Calculated properties

According to r2SCAN meta-GGA, Ag$_{6}$ClF$_{7}$ (#146) has an electron density-of-states effective mass of 16 mₑ, a CB effective density of states at room temperature of 1.6e+21 cm^-3, an energy separation to the next conduction band of 1.58 eV, a hole mass of 1.7 mₑ, a density of states effective mass of holes of 7.9 mₑ and a N$_{v}$ at room temperature of 5.5e+20 cm^-3.